{"formula": "V2MoCo", "sg": "P4/mmm", "xc": "DFT (r2SCAN)", "magnetic moment per formula unit [μB]": 1.25}
{"formula": "Ag32NbY31", "sg": "Im-3m, no. 229", "xc": "DFT (r2SCAN)", "remark": "the magnetic order is undecided", "total moment μ_tot [μB per formula unit]": 2.50}